First-principles data

1. garnet-type Ga3Na3Te2O12: r2SCAN net magnetic moment 0.00 μB per formula unit
2. NiTi3Na4O8 (space group No. 166): PBE+U (remark: another spin order may be lower) net moment per formula unit 3.97 μB
3. Y5Hf (space group Cmmm): r2SCAN magnetic moment 0.53 μB/formula unit
4. MgZnO2 (space group Pna21): r2SCAN magnetic moment 0.00 μB per formula unit
5. Co3Mn (space group No. 221): LAK magnetic moment per formula unit 9.42 μB
6. Co3W (space group No. 187): HSE06 (remark: other calculations of this phase find no net moment) net magnetic moment 5.57 μB per formula unit
7. NbBiK2O6 (space group No. 146): r2SCAN total magnetic moment 0.00 μB per formula unit
8. LuCo2Al (space group Fm-3m): LDA total spin moment per formula unit 0.00 μB
9. Be7SiN6 (space group No. 115): r2SCAN net magnetic moment per f.u. 0.00 Bohr magnetons
10. ScCu2O4 (space group No. 88): r2SCAN magnetic moment 0.00 μB per formula unit
11. Ca4N2ClF (space group R-3m): r2SCAN magnetic moment 0.00 μB per formula unit
12. PtNiLiO4 (space group No. 74): r²SCAN+U (remark: the magnetic order is undecided) net magnetic moment per f.u. 0.00 Bohr magnetons
13. GaInMgO4 (space group No. 74): HSE06 magnetic moment 0.00 μB/formula unit
14. MnCoPtSn (space group P4/nmm): r2SCAN magnetic moment 5.4 μB per formula unit
15. tetraarsenic tetraselenide (space group No. 14): HSE06+D3 net magnetic moment per f.u. 0.00 Bohr magnetons
16. YbSnSb (space group Cmcm): BEEF-vdW total spin moment per formula unit 0.00 μB
17. Sn3BeZr5 (space group No. 193): r2SCAN magnetic moment 0.00 μB/formula unit
18. FeCa2N2 (space group No. 12): r2SCAN (remark: not the ground state) total spin moment 2.05 μB/formula unit
19. CdCl2-type nickel iodide: r²SCAN+D4 (remark: in its own antiferromagnetic order) magnetic moment 0.00 μB per formula unit
20. Bi4Pb3Ni2 (space group No. 31): r2SCAN total magnetic moment per formula unit 0.00 μB
21. V8Ni (space group I4/mmm): r2SCAN total spin moment 0.00 μB per formula unit
22. V3AsO (space group No. 63): r2SCAN magnetic moment per formula unit 0.00 μB
23. Bi2GeO5 (space group No. 36): HSE06 total magnetic moment 0.00 μB/formula unit
24. La6TaO12 (space group R-3): r2SCAN total magnetic moment 1.00 μB/formula unit